Simulation summary

Zr3Ir3SiP2 (P-62m) by GGA-PBEsol → magnetic moment per formula unit 0.00 μB
ThI2Cl2 (C2/m, No. 12) by r2SCAN+rVV10 → magnetic moment per formula unit 0.00 μB
AgCuCd2F8 (P-1) by r2SCAN+U → magnetic moment per formula unit 0.00 μB
Ti3W2N6 (I-4m2, No. 119) by r²SCAN → magnetic moment per formula unit 0.00 μB
Pb2Fe2OS2F2 (I4/mmm, No. 139) by MS0 (remark: another spin order may be lower) → magnetic moment per formula unit 7.85 μB
Cs3Au2Br (P4/mmm) by r2SCAN+rVV10 → magnetic moment per formula unit 0.00 μB
nickel orthosilicate spinel by r2SCAN+U → magnetic moment per formula unit 0.00 μB
Rb3LaSb2O6 (P-3m1, No. 164) by HSE → magnetic moment per formula unit 0.00 μB
SrTi3Sn5 (P6/mmm) by r²SCAN → magnetic moment per formula unit 0.00 μB
Pr2Pt4P3 (I-4m2, No. 119) by r²SCAN (remark: 4f moments left out) → magnetic moment per formula unit 0.00 μB
KErO2 (R-3m, No. 166) by r²SCAN (remark: other calculations of this phase find no net moment) → magnetic moment per formula unit 3.0 μB
Nb4C3S2 (P-3m1, No. 164) by vdW-DF3-opt2 → magnetic moment per formula unit 0.00 μB
MnRhPtGa (F-43m) by r2SCAN-L (remark: another spin order may be lower) → magnetic moment per formula unit 4.79 μB
TlYS2 (R-3m, No. 166) by r2SCANh → magnetic moment per formula unit 0.00 μB
Ba7SrBi4Rh3IrO20 (P1, No. 1) by r2SCAN+rVV10 → magnetic moment per formula unit 0.00 μB
Bi12ZnO20 (I23) by r²SCAN (remark: the magnetic order is undecided) → magnetic moment per formula unit 1.56 μB
Fe2O (P-3m1, No. 164) by mBEEF (remark: another spin order may be lower) → magnetic moment per formula unit 6.82 μB
ZrNbV3Mo (R3m, No. 160) by r²SCAN (remark: the magnetic order is undecided) → magnetic moment per formula unit 0.2 μB
TiNbC (P3m1, No. 156) by r²SCAN → magnetic moment per formula unit 0.68 μB
Tl3CoF6 (I4/mmm, No. 139) by r²SCAN → magnetic moment per formula unit 0.00 μB
ZrV (Pm-3m, No. 221) by revPBE (remark: other calculations of this phase find no net moment) → magnetic moment per formula unit 2.28 μB
La3Ag8Al3 (C2/m) by r²SCAN → magnetic moment per formula unit 0.00 μB
HfRuTi2O8 (C2/m, No. 12) by GGA-PBEsol (remark: another spin order may be lower) → magnetic moment per formula unit 2.00 μB
MnCo7 (P4/mmm, No. 123) by GGA-PBEsol (remark: another spin order may be lower) → magnetic moment per formula unit 10.83 μB